Computed values

| Formula | Space group | Theory | Result |
|---|---|---|---|
| triclinic BaSrGa2Se5 | P-1, no. 2 | r2SCAN meta-GGA | conventional cell volume 2167 Å³; number of formula units Z 8 |
| monoclinic NiTi2Te4 | P21/m, no. 11 | r2SCAN meta-GGA | volume of the conventional unit cell 341.5 Å³; number of atoms in the cell 14 |
| triclinic ZnGaAlSe2TeS | P1, no. 1 | DFT (PBEsol) | cell volume V 511.4 Å³; number of formula units Z 3 |
| hexagonal ThOF2 | P63/mmc, no. 194 | r2SCAN meta-GGA | cell volume V 104.1 Å³; number of formula units Z 2 |
| Hf2Ir | I4/mmm | HSE06 hybrid DFT | unit cell volume (Z = 2) 112.3 Å³; volume per atom 18.72 Å³ |
| orthorhombic HfV3Si8 | Amm2, no. 38 | DFT (PBE) | unit cell volume 336.8 Å³; number of formula units Z 2; volume per atom 14.04 Å³ |
| Mn2Fe3Co5 | P4/mmm | MEAM (force field) | volume of the unit cell (10 atoms) 115.0 Å³ |
| monoclinic ScInZn2Rh2O8 | C2/m, no. 12 | DFT (PBEsol) | conventional cell volume (Z = 2) 320.4 Å³; volume per atom 11.44 Å³ |
| orthorhombic Ga2Al3P5 | Imm2, no. 44 | GFN1-xTB (tight binding) | unit cell volume 436.3 Å³; number of formula units Z 2 |
| orthorhombic Hf3ZrPd8 | Immm, no. 71 | DFT (PBEsol) | cell volume V 397.3 Å³; number of atoms in the cell 24 |
| NaSeO2F | P21/m | SevenNet-0 (machine-learned potential) | conventional cell volume (10 atoms) 160.8 Å³ |
| rhombohedral Ca3WO6 | R-3, no. 148 | r2SCAN meta-GGA | unit cell volume (hexagonal axes, Z = 6) 831.0 Å³; volume per atom 13.85 Å³ |
| orthorhombic Al2SbAs | Pmm2, no. 25 | r2SCAN+rVV10 | unit cell volume 309.6 Å³; number of atoms in the cell 12 |
| tetragonal LuAuTe2 | P-421m, no. 113 | r2SCAN+rVV10 | unit cell volume 217.0 Å³; number of formula units Z 2 |
| WVSiGe3 | Cm | DFT (PBEsol) | cell volume 169.9 Å³; number of formula units Z 2 |
| trigonal In3LaAs2 | P-3m1, no. 164 | r2SCAN meta-GGA | unit cell volume (Z = 1) 149.9 Å³ |
| Cu4AlGaS6 | Cm | r2SCAN+D4 | unit cell volume (24 atoms) 430.0 Å³ |
| tetragonal NiRhAs | P4/nmm, no. 129 | r2SCAN meta-GGA | conventional cell volume 78.48 Å³; number of atoms in the cell 6; volume per atom 13.08 Å³ |
| tetragonal Cu2CdGeSe4 | - | DFT (PBEsol) | unit cell volume 363.3 Å³; number of atoms in the cell 16 |
| CaMg3Cr8F48 | P-1 | r2SCAN+U+rVV10 | conventional cell volume 727.8 Å³; number of atoms in the cell 60 |
| orthorhombic BaMgSi | Pnma, no. 62 | PBEsol+D3 | cell volume (Z = 4) 316.3 Å³ |
| monoclinic MnCrOS | Pm, no. 6 | DFT (PBE) | unit cell volume 113.4 Å³; number of atoms in the cell 8 |
| Nb2Se3 | P21/m | PET-OMAD-S (machine-learned potential) | unit-cell volume (10 atoms) 196.4 Å³; volume per atom 19.64 Å³ |
| orthorhombic Li2HfO3 | Cmmm, no. 65 | r2SCAN meta-GGA | conventional cell volume (Z = 2) 126.7 Å³ |